Q: What does DFT-r2SCAN give for Ta2VMo [No. 225]?
A: The volume of the unit cell is 259.5 Å³ and the number of atoms in the cell is 16.

Q: What does MACE-MPA-0 (machine-learned potential) give for SrCaS2 [No. 141]?
A: The unit cell volume (16 atoms) is 410.4 Å³.

Task: estimate the DFT-r2SCAN result for Sr2Ca2S3O [No. 44].
Answer: unit cell volume 371.9 Å³ and number of formula units Z 2

Task: estimate the r²SCAN+rVV10 result for CsLuSe2 [P63/mmc].
Answer: unit-cell volume 244.2 Å³, number of atoms in the cell 8 and volume per atom 30.53 Å³

Q: What does r²SCAN+rVV10 give for TiTa2Se2S4 [No. 156]?
A: The volume of the unit cell (Z = 1) is 189.6 Å³.

Task: estimate the DFT-r2SCAN result for Zr3Os2Hg2 [No. 123].
Answer: conventional cell volume 273.1 Å³ and number of atoms in the cell 14

Task: estimate the DFT-r2SCAN result for CsHf4O7N [No. 15].
Answer: volume of the unit cell 920.9 Å³, number of atoms in the cell 52 and volume per atom 17.71 Å³

Task: estimate the DFT (LDA) result for Ag6Cr2O8BrCl [No. 99].
Answer: volume of the unit cell 267.6 Å³, number of formula units Z 1 and volume per atom 14.87 Å³

Q: What does N12 give for Cd3Se2Te [P31m]?
A: The unit cell volume (12 atoms) is 365.6 Å³.

Q: What does DFT-r2SCAN give for Ir4Sn3Ge [No. 6]?
A: The unit-cell volume is 147.8 Å³, the number of atoms in the cell is 8 and the volume per atom is 18.47 Å³.

Q: What does DFT-PBEsol give for La4Pt2CuAg5 [Fmm2]?
A: The unit cell volume is 1090 Å³ and the number of atoms in the cell is 48.

Q: What does DFT-PBEsol give for Ta8Nb [No. 139]?
A: The unit-cell volume is 317.9 Å³, the number of atoms in the cell is 18 and the volume per atom is 17.66 Å³.

Q: What does DFT-PBEsol give for Ir3Ru [P4/mmm]?
A: The cell volume V is 55.46 Å³, the number of atoms in the cell is 4 and the volume per atom is 13.87 Å³.

Q: What does SevenNet-l3i5 (machine-learned potential) give for LaPtGe2Al [No. 107]?
A: The conventional cell volume (10 atoms) is 205.4 Å³ and the volume per atom is 20.54 Å³.

Task: estimate the DFT-PBEsol result for LiCaCu2Al2 [No. 65].
Answer: unit cell volume 205.4 Å³, number of formula units Z 2 and volume per atom 17.12 Å³

Q: What does PET-OMAD-S (machine-learned potential) give for Y3ScS4 [Pm-3m]?
A: The unit cell volume is 157.0 Å³, the number of formula units Z is 1 and the volume per atom is 19.62 Å³.

Q: What does r²SCAN+D4 give for CAsOF7 [No. 8]?
A: The volume of the unit cell (20 atoms) is 263.0 Å³ and the volume per atom is 13.15 Å³.

Q: What does r²SCAN+rVV10 give for Ba2SnTe3 [No. 62]?
A: The volume of the unit cell (24 atoms) is 1067 Å³.

Q: What does DFT-PBEsol give for Co3Ni [R-3m]?
A: The volume of the conventional unit cell (hexagonal axes) is 124.7 Å³, the number of formula units Z is 3 and the volume per atom is 10.39 Å³.

Q: What does DFT-PBEsol give for Si2CGe [I-42d]?
A: The cell volume is 237.1 Å³, the number of formula units Z is 4 and the volume per atom is 14.82 Å³.

Q: What does DFT-HSE06 give for EuCa6 [R-3]?
A: The unit cell volume (hexagonal axes) is 946.3 Å³ and the number of atoms in the cell is 21.

Task: estimate the DFT-r2SCAN result for MoRu4Al3 [No. 123].
Answer: unit-cell volume (8 atoms) 109.1 Å³

Q: What does MS1 give for NbIrCu4 [No. 216]?
A: The unit cell volume is 297.5 Å³ and the number of formula units Z is 4.

Task: estimate the DFT-r2SCAN result for Sr2TiGeO6 [No. 123].
Answer: unit cell volume 114.8 Å³ and number of atoms in the cell 10